Crystal & Symmetry & Method & Lowest optical phonon frequency at Γ (imaginary shown as negative) [cm-1] \\
\hline
Cd2Si & Fm-3m, #225 & PET-OMAD-S (machine-learned potential) & 104.2 \\